Calculated properties

When Ba2GaNbO6 (space group Fm-3m, no. 225) is calculated with HSE, the unit-cell volume (40 atoms) is 520.3 Å³.

When In4GaSb3As2 (space group Cm, no. 8) is calculated with PET-OMat-S (machine-learned potential), the unit-cell volume (20 atoms) is 646.3 Å³.

We ran r2SCAN+U on Sr2Ca2MnFe3O12 (space group Pm) and found that its unit-cell volume (Z = 2) is 440.8 Å³.

When FePt2B (space group Pnma, no. 62) is calculated with PET-OMat-S (machine-learned potential), the unit-cell volume is 200.3 Å³ and the number of atoms in the cell is 16.

We ran r²SCAN on Ta4GaGe (space group P4/mcc, no. 124) and found that its unit-cell volume is 200.8 Å³ and its number of atoms in the cell is 12.

When In2Al2BAs2P3 (space group Cm, no. 8) is calculated with PET-OMat-S+D3(BJ) (machine-learned potential), the unit-cell volume is 418.8 Å³ and the number of formula units Z is 2.

When HfMo3N4 (space group P-6m2, no. 187) is calculated with PET-MAD-S 1.6 (machine-learned potential), the unit-cell volume (Z = 1) is 82.72 Å³.

We ran EAM (force field) on PtNi3 (space group Cmmm, no. 65) and found that its unit-cell volume (Z = 2) is 91.90 Å³.

We ran r²SCAN on SrNbVO6 (space group P-1, no. 2) and found that its unit-cell volume (Z = 2) is 253.3 Å³ and its volume per atom is 14.07 Å³.

We ran PET-OMat-S (machine-learned potential) on GeSc2S2Te2 (space group Pmm2, no. 25) and found that its unit-cell volume (Z = 2) is 359.8 Å³.

When GaAlP2 (space group P3m1) is calculated with BLYP, the unit-cell volume is 88.73 Å³ and the number of formula units Z is 1.

We ran r2SCAN+D3(BJ) on Sc3CuO (space group P4/mbm, no. 127) and found that its unit-cell volume is 157.7 Å³, its number of formula units Z is 2 and its volume per atom is 15.77 Å³.

When LiMo2Te4F (space group P63/mmc) is calculated with r2SCAN+rVV10, the unit-cell volume (Z = 2) is 362.9 Å³.

When CaHgSn (space group P63/mmc, no. 194) is calculated with SG4, the unit-cell volume is 154.5 Å³ and the number of formula units Z is 2.

We ran PET-MAD-S 1.6 (machine-learned potential) on Hf2TaNbC4 (space group Cmmm, no. 65) and found that its unit-cell volume is 187.5 Å³, its number of formula units Z is 2 and its volume per atom is 11.72 Å³.

When Ta3In (space group P4/mmm) is calculated with PET-MAD-S 1.6 (machine-learned potential), the unit-cell volume (4 atoms) is 74.66 Å³ and the volume per atom is 18.66 Å³.

We ran GGA-PBEsol on Ba4Te3O (space group Pm-3m, no. 221) and found that its unit-cell volume is 304.5 Å³, its number of formula units Z is 1 and its volume per atom is 38.06 Å³.

When C16H2Br2F10N4 (space group P-1, no. 2) is calculated with r2SCAN+D3(BJ), the unit-cell volume is 415.2 Å³ and the number of formula units Z is 1.

When CsCl-type SbIn (space group Pm-3m) is calculated with MACE-MPA-0 (machine-learned potential), the unit-cell volume is 54.61 Å³ and the number of atoms in the cell is 2.

We ran rigid-ion Morse (force field) on Zn2NiO3 (space group P-3m1, no. 164) and found that its unit-cell volume (Z = 1) is 54.60 Å³.

When ScSbTe (space group P4/nmm) is calculated with r2SCAN+rVV10, the unit-cell volume (Z = 2) is 151.5 Å³.

We ran LDA on Mg3PbO4 (space group I4mm, no. 107) and found that its unit-cell volume is 259.3 Å³ and its number of formula units Z is 2.

When Ga7N5P2 (space group I-4m2, no. 119) is calculated with r²SCAN, the unit-cell volume is 381.0 Å³ and the number of atoms in the cell is 28.

When LaAlTa2O8 (space group Imm2, no. 44) is calculated with r²SCAN, the unit-cell volume (24 atoms) is 316.0 Å³.